LaNi<sub>4</sub>Ge [Cmmm, #65] by BEEF-vdW -> volume of the conventional unit cell (12 atoms) 182.2 Å³
HfZrN<sub>2</sub> [R3m, #160] by rVV10 -> volume of the conventional unit cell (hexagonal axes) 184.1 Å³, number of formula units Z 3, volume per atom 15.34 Å³
lead zirconate titanate 50/50 (Pb<sub>2</sub>ZrTiO<sub>6</sub>) [P4/mmm, #123] by MACE-MPA-0 (machine-learned potential) -> volume of the conventional unit cell (10 atoms) 137.0 Å³, volume per atom 13.70 Å³
monoclinic CuF2 [P21/c] by SCAN -> volume of the conventional unit cell 68.16 Å³, number of atoms in the cell 6
LiCa<sub>4</sub>B<sub>3</sub>N<sub>6</sub> [Im-3m, #229] by PET-OMat-S+D3(BJ) (machine-learned potential) -> volume of the conventional unit cell 351.8 Å³, number of formula units Z 2
RbAu<sub>3</sub>NI [P3m1, #156] by PBEsol -> volume of the conventional unit cell 170.0 Å³, number of formula units Z 1
Rb<sub>2</sub>BiCuCl<sub>6</sub> [Fm-3m, #225] by PBEsol -> volume of the conventional unit cell 1091 Å³, number of atoms in the cell 40, volume per atom 27.27 Å³
Cr2SSe2 [R-3m] by rev-vdW-DF2 -> volume of the conventional unit cell (hexagonal axes) 281.4 Å³, number of atoms in the cell 15
Sc<sub>3</sub>PtGa<sub>3</sub> [C2/m, #12] by r2SCAN -> volume of the conventional unit cell 531.7 Å³, number of formula units Z 4, volume per atom 18.99 Å³
zirconium triselenide (ZrSe<sub>3</sub>) [P2<sub>1</sub>/m, #11] by HSE06+D3 -> volume of the conventional unit cell 193.5 Å³, number of atoms in the cell 8
La<sub>2</sub>Pd<sub>4</sub>Pt<sub>2</sub>Si [I4/mmm, #139] by r2SCAN -> volume of the conventional unit cell 340.0 Å³, number of atoms in the cell 18
Ca<sub>2</sub>FeNbO<sub>6</sub> [P4/mmm, #123] by PBEsol -> volume of the conventional unit cell (10 atoms) 115.8 Å³, volume per atom 11.58 Å³
Au<sub>2</sub>PdSn [I-4m2, #119] by PBEsol -> volume of the conventional unit cell (Z = 2) 139.3 Å³, volume per atom 17.41 Å³
MgCu4Sb2 [P4/mmm] by r2SCAN -> volume of the conventional unit cell 120.5 Å³, number of atoms in the cell 7
AuSnSb [F-43m, #216] by PBEsol -> volume of the conventional unit cell (12 atoms) 304.8 Å³, volume per atom 25.40 Å³
SrPbS<sub>2</sub> [P4/mmm, #123] by WC -> volume of the conventional unit cell 105.8 Å³, number of formula units Z 1